Crystal & Symmetry & Theory & V_0 (MLIP-relaxed structure) [A^3/atom] & Formation energy from a machine learning potential at its own optimized geometries [eV atom⁻¹] & Formation energy with respect to competing phases, with relaxations and energies from the same ML interatomic potential [meV/atom] \\
\hline
Fe2Ga2Ge & P3m1 & the learned potential PET-OMATPES, at its own relaxed structure and not DFT's & 14.94 & -0.014 & 82 \\
Cr11Si8 & Pnma & the learned potential PET-OMATPES, at its own relaxed structure and not DFT's & 12.09 & -0.326 & 10 \\
YMg3N3 & Cmcm & the learned potential PET-MAD, at its own relaxed structure and not DFT's & 12.60 & -1.042 & 183 \\